Formula & Space group & System & Method & Remark & Result & measured \\
\hline
KUO2(NO3)3 & C2/c & K migration by the vacancy mechanism, charge: 1, path: the easiest & HSE06 on a learned potential's paths & - & migration barrier 1.28 eV & - \\
zircon-type HfSiO$_{4}$ & - & interstitial N (N$_{i}$) diffusion, charge state +3 & CCSD(T) embedded in RPA+ & this method missed its lab check & migration barrier (in all three dimensions) 2.56 eV & - \\
Mg$_{4}$Cu$_{5}$Zn & P4/mmm & interstitial Cu (Cu$_{i}$) diffusion, path: the easiest & r²SCAN on a learned potential's paths & - & migration barrier 0.14 eV & - \\
Si & Fd-3m & Pt migration by the interstitial mechanism, diamond-cubic, charge 0 & HSE06 & - & migration barrier (in all three dimensions) 0.28 eV & - \\
zircon-type ZrSiO$_{4}$ & I4$_{1}$/amd & interstitial F (F$_{i}$) diffusion, charge state +1 & HSE06 & At the highest saddle the closed shell isn't the lowest electronic state & migration barrier (along [0 1 0]) 2.33 eV & - \\
corundum Al$_{2}$O$_{3}$ & - & O vacancy diffusion, charge state +2 & RPA+ on HSE06's orbitals & not checked against measurements & migration barrier (one hop, over the third shortest distance, 2.73 Å) 1.93 eV & - \\
bixbyite Sc$_{2}$O$_{3}$ & Ia$\bar{3}$ & interstitial Ti (Ti$_{i}$) diffusion, charge state +2, unpaired electrons: 2 & r2SCAN & - & migration barrier (in all three dimensions) 2.03 eV & - \\
rutile TiO$_{2}$ & P4$_{2}$/mnm & interstitial vanadium diffusion, charge state +5 & r2SCAN & In r2SCAN a form with the displaced host atom further from the guest, or the host further rearranged, lies up to 0.3 eV below the lowest compact form & migration barrier (along [0 0 1]) 0.33 eV; upper bound on the migration barrier (in all three dimensions) 1.26 eV & - \\
SnO2 & - & Cl migration by the vacancy mechanism, rutile, on O's site, paired with a vacancy of O, charge +3 & RPA+ on HSE06's orbitals & this method missed its lab check & migration barrier (in all three dimensions) 1.87 eV & - \\
InP & - & interstitial B (B$_{i}$) diffusion, charge state +3 & RPA+ on r²SCAN's orbitals & The lowest form's or the saddle's largest moves, in the smaller cell and then in HSE06, add up to over 0.8 Å, so HSE06's value is less sure & migration barrier (in all three dimensions) 1.16 eV & - \\
GaN & - & interstitial In (In$_{i}$) diffusion, charge state +3 & r2SCAN & In r2SCAN a form with the displaced host atom further from the guest, or the host further rearranged, lies up to 0.3 eV below the lowest compact form; this method missed its lab check & migration barrier (within the (0 0 1) plane) 1.01 eV & - \\
3C-SiC & - & interstitial Zr (Zr$_{i}$) diffusion, charge state +4 & RPA+ on r²SCAN's orbitals & In r2SCAN a form with the displaced host atom further from the guest, or the host further rearranged, lies up to 0.5 eV below the lowest compact form; this method missed its lab check & migration barrier (in all three dimensions) 2.62 eV & - \\
monoclinic ZrO$_{2}$ & P2$_{1}$/c & interstitial Ta (Ta$_{i}$) diffusion, charge state +2, unpaired electrons: 1 & HSE06 & - & migration barrier (along [1 0 1]) 2.69 eV & - \\
bixbyite In$_{2}$O$_{3}$ & - & interstitial vanadium diffusion, charge state +5 & r2SCAN & this method missed its lab check & migration barrier (in all three dimensions) 1.62 eV & - \\
Al & - & vacancy-mediated vanadium diffusion on the Al sublattice & r2SCAN & - & migration barrier (in all three dimensions) 1.81 eV; top of the highest hop in which the guest moves 1.81 eV; activation energy of diffusion 2.52 eV; vacancy formation energy 0.79 eV; solute-vacancy binding energy (positive if they attract) 0.08 eV & Al (phase not stated): activation energy of diffusion 303 kJ/mol (for V, 751 to 892 K, radiotracer) \\
hexagonal La$_{2}$O$_{3}$ & P$\bar{3}$m1 & interstitial Ge (Ge$_{i}$) diffusion, charge state +4 & HSE06 & The lowest form's or the saddle's largest moves, in the smaller cell and then in HSE06, add up to over 0.8 Å, so HSE06's value is less sure & migration barrier (within the (0 0 1) plane) 1.47 eV & - \\
Sm$_{2}$O$_{2}$(CN$_{2}$) & P$\bar{3}$m1 & Sm vacancy diffusion, ion charge: 3, path: the easiest & HSE06 on a learned potential's paths & - & migration barrier 2.81 eV & - \\
GaP & - & diffusion of the Se$_{P}$-v$_{P}$ complex, charge state -2 & HSE06 & - & migration barrier (in all three dimensions) 3.06 eV; top of the highest hop in which the guest moves 2.67 eV & - \\
MgO & - & interstitial B (B$_{i}$) diffusion, charge state -1, unpaired electrons: 2 & HSE06 & this method missed its lab check & migration barrier (in all three dimensions) 3.11 eV & - \\
B1 MgS & - & interstitial S (S$_{i}$) diffusion, path: the easiest & r²SCAN on a learned potential's paths & - & migration barrier 0.25 eV & - \\
Ga2O3 & - & In migration by the interstitial mechanism, β-phase, charge +3 & r2SCAN & In r2SCAN a form with the displaced host atom further from the guest, or the host further rearranged, lies up to 0.2 eV below the lowest compact form; this method missed its lab check & migration barrier (along [0 1 0]) 0.99 eV & - \\
LaInO3 & P63cm & La migration by the vacancy mechanism, charge: 3, path: the easiest & HSE06 on a learned potential's paths & - & migration barrier 2.60 eV & - \\
AlAs & - & interstitial Zr (Zr$_{i}$) diffusion, charge state +1, unpaired electrons: 3 & r2SCAN & If the spin changes on the way, to 1 unpaired electrons, the barrier in r2SCAN could be as low as 1.82 eV & migration barrier (in all three dimensions) 2.31 eV & - \\
Cu & - & diffusion of the Nb$_{Cu}$-v$_{Cu}$ complex & r2SCAN & - & migration barrier (in all three dimensions) 0.72 eV; top of the highest hop in which the guest moves 0.60 eV; activation energy of diffusion 1.80 eV; vacancy formation energy 1.18 eV; solute-vacancy binding energy (positive if they attract) 0.10 eV & Cu (phase not stated): activation energy of diffusion 251.2 kJ/mol (for Nb, 1080 to 1179 K, radiotracer) \\